| compound | symmetry | system | functional | result |
|---|---|---|---|---|
| magnesium orthotellurate (Mg₃TeO₆) | R3 | - | DFT (r2SCAN) | field gradient Vzz (Te) -0.36 ×10²¹ V/m²; field gradient's asymmetry (Te) 0.00 |
| Na3PaSn2Se6 | C2/m | - | hybrid DFT (HSE06) | theoretical band gap 1.74 eV |
| PrZn₂PN₄ | I-42m | - | DFT (r2SCAN) | energy of formation -0.85 eV/atom |
| RhCu₃Ag₂ | Amm2 | - | PBEsol+DMFT | theoretical band gap 0.00 eV |
| In₇Te₁₀ | R32 | (10-11) surface, outermost layer InTe₀.₅ (out of In₂Te₂), subsurface InTe₂, In, Te, In, 2 Te, In, In, Te, Te, Te, Te, Te, In, In, 2 Te, In, Te, In, InTe₂, In₂Te₂ and Te, from the bulk band edges | r2SCAN+rVV10 | surface ionization energy 5.21 eV |
| MnCr₂Se₄ | C2/m | at 300 K | DFT (r2SCAN) | median speed (heat carriers along the best direction) 1.7 km/s; median lifetime (heat carriers along the best direction) 8.1 ps |
| BaAgAlF₆ | P312 | at 6 GPa | HSE06+BSE | binding energy of the lowest direct exciton 2.259 eV; reflectance at 589 nm 4.820 %; refractive index at 589 nm 1.563 |
| LaRhNiGa₂ | P4/nmm | - | MACE-MPA-0 (machine-learned potential) | lowest optical phonon at the zone centre (negative if imaginary) 54.66 cm⁻¹ |